HgCdS2 (P-4m2) was studied in r2SCAN + SOC (remark: The undoped crystal's own electrons and holes change the coefficient by 10 μV/K or more up to 10¹⁸ per cm³ at 600 K and up to 10¹⁹ at 900 K, and the second set's often at heavier doping and lower temperature too. Those values, of which some even have their sign reversed, hang on the gap, and on giving electrons and holes the same relaxation time. r2SCAN usually makes a gap too narrow. HSE06 gives these bands a gap of 1.22 eV), where its Seebeck coefficient Sa of the undoped material at 600 K equals -377 μV/K, its Seebeck coefficient Sa of the undoped material at 900 K equals -232 μV/K, its undoped thermopower at 600 K with ∇T along c equals -376 μV/K and its undoped thermopower at 900 K with ∇T along c equals -233 μV/K.
spinel Zr3N4 was studied in r2SCAN + SOC (remark: The undoped crystal's own electrons and holes change the coefficient by 10 μV/K or more up to 10¹⁸ per cm³ at 900 K, and the second set's often at heavier doping and lower temperature too. Those values hang on the gap, and on giving electrons and holes the same relaxation time. r2SCAN usually makes a gap too narrow. HSE06 gives these bands a gap of 1.59 eV), where its intrinsic Seebeck coefficient at 600 K equals -279 μV/K and its intrinsic Seebeck coefficient at 900 K equals -206 μV/K.
chalcopyrite InGaAs2 was studied in r2SCAN + SOC (remark: The undoped crystal's own electrons and holes change the coefficient by 10 μV/K or more up to 10¹⁸ per cm³ at 600 K and up to 10¹⁹ at 900 K, and the second set's often at heavier doping and lower temperature too. Those values, of which some even have their sign reversed, hang on the gap, and on giving electrons and holes the same relaxation time. r2SCAN usually makes a gap too narrow. HSE06 gives these bands a gap of 0.80 eV), where its Seebeck coefficient Sa of the undoped material at 300 K equals -602 μV/K, its Seebeck coefficient Sa of the undoped material at 600 K equals -288 μV/K, its Seebeck coefficient Sa of the undoped material at 900 K equals -186 μV/K, its undoped thermopower at 300 K with ∇T along c equals -599 μV/K, its undoped thermopower at 600 K with ∇T along c equals -285 μV/K and its undoped thermopower at 900 K with ∇T along c equals -184 μV/K.
Within r2SCAN + SOC, NbS4 (C2/c) (remark: The undoped crystal's own electrons and holes change the coefficient by 10 μV/K or more up to 10¹⁸ per cm³ at 900 K, and the second set's often at heavier doping and lower temperature too. Those values hang on the gap, and on giving electrons and holes the same relaxation time. r2SCAN usually makes a gap too narrow) is found to have an intrinsic Seebeck coefficient at 600 K of 22 μV/K and an intrinsic Seebeck coefficient at 900 K of 81 μV/K.
Within r2SCAN + SOC, Ag2Sc2HfS6 (P-31m) (remark: The undoped crystal's own electrons and holes change the coefficient by 10 μV/K or more up to 10¹⁸ per cm³ at 900 K, and the second set's often at heavier doping and lower temperature too. Those values hang on the gap, and on giving electrons and holes the same relaxation time. r2SCAN usually makes a gap too narrow. HSE06 gives these bands a gap of 1.82 eV) is found to have an intrinsic Seebeck coefficient at 600 K of 118 μV/K and an intrinsic Seebeck coefficient at 900 K of 108 μV/K.
Within HSE06 + SOC, barium magnesium copper phosphide (Ba3Mg2Cu2P4) (P-3m1, no. 164) is found to have a Seebeck coefficient Sa of the undoped material at 600 K of 212 μV/K and a Seebeck coefficient Sa of the undoped material at 900 K of 138 μV/K.
Within r2SCAN + SOC, intermetallic SmMgTl (P-62m, no. 189) (remark: The undoped crystal's own electrons and holes change the coefficient by 10 μV/K or more up to 10²⁰ per cm³ at 300 K, up to 10²⁰ at 600 K and up to 10²¹ at 900 K, and the second set's often at heavier doping and lower temperature too. Those values, of which some even have their sign reversed, hang on the overlap, and on giving electrons and holes the same relaxation time. r2SCAN can close a real gap. In the DFT code and without spin-orbit coupling, HSE06 gives these bands no gap) is found to have a Seebeck coefficient Sa of the undoped material at 300 K of -19 μV/K, a Seebeck coefficient Sa of the undoped material at 600 K of -34 μV/K, a Seebeck coefficient Sa of the undoped material at 900 K of -43 μV/K, an undoped thermopower at 300 K with ∇T along c of -54 μV/K, an undoped thermopower at 600 K with ∇T along c of -37 μV/K and an undoped thermopower at 900 K with ∇T along c of -7 μV/K.
Within HSE06 + SOC, barium strontium gallium arsenide (Ba2SrGa2As4) (C2/m, no. 12) is found to have an intrinsic Seebeck coefficient at 300 K of -287 μV/K, an intrinsic Seebeck coefficient at 600 K of -162 μV/K and an intrinsic Seebeck coefficient at 900 K of -124 μV/K.